Simulation summary

## AlCd2AgS4 (space group I-42m)
r2SCAN meta-GGA results
remark: signs depend on the cell's orientation
41 component of the linear electro-optic tensor r: 2.79 pm/V
63 component of the linear electro-optic tensor r: 2.47 pm/V

## ordered In0.5Ga1.5O3 (space group Cm)
r2SCAN meta-GGA results
remark: signs depend on the cell's orientation
23 component of the linear electro-optic tensor r: 1.42 pm/V
42 component of the linear electro-optic tensor r: 1.37 pm/V
53 component of the linear electro-optic tensor r: -1.22 pm/V
62 component of the linear electro-optic tensor r: -0.18 pm/V

## AlMg2BiO6 (space group R3)
r2SCAN meta-GGA results
remark: signs depend on the cell's orientation
13 component of the linear electro-optic tensor r: 3.54 pm/V
22 component of the linear electro-optic tensor r: 1.46 pm/V
11 component of the linear electro-optic tensor r: -1.33 pm/V
51 component of the linear electro-optic tensor r: 0.36 pm/V
33 component of the linear electro-optic tensor r: 0.35 pm/V
41 component of the linear electro-optic tensor r: 0.03 pm/V

## IrGaS (space group Pmn2_1)
r2SCAN meta-GGA results
remark: signs depend on the cell's orientation
33 component of the linear electro-optic tensor r: 3.98 pm/V
51 component of the linear electro-optic tensor r: 1.91 pm/V
13 component of the linear electro-optic tensor r: 1.12 pm/V
23 component of the linear electro-optic tensor r: 0.12 pm/V
42 component of the linear electro-optic tensor r: -0.07 pm/V